At the DFT-r2SCAN level, CaO6Os2 in No. 155 shows a conventional cell volume (hexagonal axes, 27 atoms) of 325.1 Å³ and a volume per atom of 12.04 Å³.

At the PET-MAD-S 1.6 (machine-learned potential) level, Al2O3 in No. 160 shows a unit-cell volume (hexagonal axes) of 135.9 Å³, a number of atoms in the cell of 15 and a volume per atom of 9.060 Å³.

At the DFT-PBE level, Ag2GeSe4Sr in No. 23 shows a unit-cell volume of 424.3 Å³ and a number of atoms in the cell of 16.

According to DFT-r2SCAN, In2PbS4 in No. 62 has a conventional cell volume (Z = 4) of 632.5 Å³.

According to DFT-PBEsol, AlInO3 in No. 146 has a cell volume (hexagonal axes, 30 atoms) of 337.4 Å³.

According to DFT-PBE, Ge3Ru2 in No. 139 has a unit-cell volume (10 atoms) of 149.1 Å³ and a volume per atom of 14.91 Å³.

At the r²SCANh level, LiLu15O40Ti7W in No. 1 shows a unit cell volume of 891.5 Å³ and a number of atoms in the cell of 64.

According to DFT-PBE, FeIr in No. 166 has a unit cell volume (hexagonal axes, 6 atoms) of 80.51 Å³ and a volume per atom of 13.42 Å³.

According to r²SCAN+D3(BJ), GaO8V3 in No. 8 has a cell volume V (Z = 2) of 267.2 Å³ and a volume per atom of 11.13 Å³.

According to DFT-PBE, GaInSb2 in No. 156 has a cell volume V of 133.0 Å³, a number of formula units Z of 1 and a volume per atom of 33.25 Å³.

According to DFT-PBEsol, Nb5Se4 in No. 87 has a conventional cell volume of 329.4 Å³ and a number of formula units Z of 2.

At the DFT-r2SCAN level, S2SeTe2Zn5 in No. 12 shows a unit-cell volume (20 atoms) of 401.5 Å³ and a volume per atom of 20.08 Å³.

At the r²SCAN-L level, CdPbSe4Sn2 in No. 10 shows a conventional cell volume of 216.9 Å³ and a number of formula units Z of 1.

According to DFT-r2SCAN, FLi3O4S in No. 215 has a unit cell volume (Z = 1) of 89.36 Å³.

According to r²SCAN+SOC, Al6HfV in No. 123 has a cell volume V of 125.8 Å³ and a number of formula units Z of 1.

At the SevenNet-l3i5 (machine-learned potential) level, Na2NiO2 in No. 11 shows a conventional cell volume (10 atoms) of 123.9 Å³ and a volume per atom of 12.39 Å³.